Simulation summary

| Crystal | Symmetry | Theory | Total magnetic moment per formula unit [μB] |
|---|---|---|---|
| LiV₄N₅ | C2/m | DFT (PBEsol) | 0.00 |
| Ir₃Si₂ | P3̄m1 | r2SCAN meta-GGA | 0.00 |
| Na2TiCrSe4 | P2/m | TM | 4.0 |
| AgTi₃Se₆ | R3̄ | r2SCAN meta-GGA | 0.00 |